Calculated properties

ordered CdSe0.4Te0.6 in R3m; PET-OMAD-S+D3(BJ) (machine-learned potential); formation energy -0.34 eV per atom